First-principles data

According to rev-vdW-DF2, ZrTiAg [#107] has an average volume per atom of 19 Å³ per atom.

According to HSE06, VRu2Zn [#123] (uniaxial [110] strain of -0.5%) has a lowest optical phonon frequency at Γ (imaginary shown as negative) of 93.58 cm^-1.

According to r²SCAN+rVV10, Ag2Al2Te3Se [#5] has a tellurium 5p band centre (filled states only, valence band top at zero) of -2.55 eV, a Se 4p PDOS per atom integrated over occupied states of 4.7 and a selenium 4p band centre (filled states only, valence band top at zero) of -3.26 eV.

According to r2SCAN, Cu3Nb2O8 [#2] has a 24 component of the elastic stiffness tensor in Voigt notation of 27.7 GPa, a 25 component of the elastic stiffness tensor in Voigt notation of 10.7 GPa, a 26 component of the elastic stiffness tensor in Voigt notation of 0.2 GPa, a 34 component of the elastic stiffness tensor in Voigt notation of 30.1 GPa, a 35 component of the elastic stiffness tensor in Voigt notation of 35.6 GPa and a 36 component of the elastic stiffness tensor in Voigt notation of -1.2 GPa.

At the r²SCAN+U+rVV10 level, CsNiVBr6 [#5] shows a magnitude of CQ(Ni) of 3.22 MHz, a frequency of the uppermost Ni NQR line of 1.63 MHz, a principal EFG component Vzz at the V site of 6.47 ×10²¹ V/m², a quadrupole asymmetry parameter for vanadium of 0.84, a magnitude of CQ(V) of 8.14 MHz and a frequency of the uppermost V NQR line of 1.61 MHz.

At the r2SCAN level, K2LiNpS4 [#10] shows a modulus of the Np atomic spin moment with SO coupling of 2.18 μB and a modulus of the S atomic spin moment with SO coupling of 0.10 μB.

At the r²SCAN+rVV10 level, C15H16N2 [#2] shows an average atomic basin volume of carbon from Bader analysis of 10.2 Å3, an average atomic basin volume of hydrogen from Bader analysis of 6.3 Å3 and an average atomic basin volume of nitrogen from Bader analysis of 14.7 Å3.

According to HSEsol, BaSrBiTaO6 [#8] has a calculated E_gap of 3.4 eV.

At the r²SCAN with HSE06 band edges level, La at the Ca position in CaMg3(CO3)4 [#155] (in the growth limit that most favours this defect) (remark: further charges may be stable) shows an E_form (EF at midgap) of 0.62 eV.

At the r²SCAN+rVV10 with HSE06 band edges level, orthorhombic Na2PtO2 (001) on cubic PbTe (100) shows a valence band offset Ev(Na2PtO2) − Ev(PbTe) of -0.61 eV.

At the PBEsol level, MoV2N [#12] shows a D(E) averaged from about 0.2 eV below to about 0.2 eV above EF of 0.748 states/eV per atom, a mean Fermi velocity ⟨vF⟩ of 3.619 10⁵ m/s, a G_VRH of 115.0 GPa, a VRH-averaged elastic modulus E of 300.8 GPa, a direction-averaged Drude plasma frequency of 5.305 eV and a (ρλ)_avg over directions of 7.576 10⁻¹⁶ Ω m².

At the r2SCAN level, CaYP7O20 [#15] shows a me* (16° from a*) of 0.59 m0 and an effective electron mass m*e (⊥ to that direction) of 0.58 m0.

At the HLE17 level, Ga5P2AsSb2 [#44] shows a mh* (harmonic average over directions) of 0.086 m0.

At the r2SCAN level, La6Ru2IrAu [#146] shows a La 5d PDOS per atom integrated over occupied states of 2.1, an occupied La 5d band centre relative to EF of -1.94 eV, a La 4f PDOS per atom integrated over occupied states of 0.2, an occupied La 4f band centre relative to EF of -1.76 eV, a Ru 4d PDOS per atom integrated over occupied states of 7.5 and an occupied Ru 4d band centre relative to EF of -1.81 eV.

According to r²SCAN+rVV10, Pm-3m LaB6(111) on Pnnm PtGe2(010) has a separation work of 1.43 J m⁻², a shortest film–substrate distance of 2.05 Å and a work function difference (LaB6 minus PtGe2) of -0.83 eV.

At the r²SCAN with spin–orbit coupling level, n-type carriers in CdZnSe2 [#8] shows a maximum PF/τ at 300 K of 1.3 ×10¹⁰ W/(m K² s), a maximum PF/τ at 600 K of 3.6 ×10¹⁰ W/(m K² s) and a maximum PF/τ at 900 K of 6.5 ×10¹⁰ W/(m K² s).